Simulation summary

Task: estimate the r2SCAN+rVV10 result for Ra(PF6)2 (R-3m).
Answer: volume of the conventional unit cell (hexagonal axes, Z = 3) 650.7 Å³ and volume per atom 14.46 Å³

Q: What does MACE-MPA-0 (machine-learned potential) give for GaInPSb (R3m, No. 160)?
A: The volume of the conventional unit cell (hexagonal axes) is 336.0 Å³ and the number of formula units Z is 3.